Computed values

Fe67B25P8 glass by DFT (r2SCAN) (remark: a learned potential made the glass) -> vibrational entropy S_vib at room temperature 2.80 k_B per atom, zero-point vibrational energy (ZPVE) 53.5 meV atom⁻¹
Rh2FeTi3 (P4/mmm) by PBEsol+DMFT -> electronic specific-heat coefficient γ 17.532 mJ/(mol K²)